First-principles data

Calculations on 1T-VSe2 with rVV10 yield a unit cell volume (3 atoms) of 62.40 Å³ and a volume per atom of 20.80 Å³.

Calculations on Sr4Tl2N (I41/amd) with DFT-r2SCAN yield a unit-cell volume of 839.2 Å³, a number of atoms in the cell of 28 and a volume per atom of 29.97 Å³.

Calculations on Cd6Se2Te3S (C2) with rev-vdW-DF2 yield a unit cell volume of 623.7 Å³, a number of atoms in the cell of 24 and a volume per atom of 25.99 Å³.

Calculations on trigonal SrRuTeO6 (P312) with N12 yield a unit cell volume (9 atoms) of 126.1 Å³.